rocksalt CoO, transition: Néel; r²SCAN+U linear response; molecular-field Néel point from a linear-response calculation: 358 K; width of the magnon spectrum calculated by linear response: 73 meV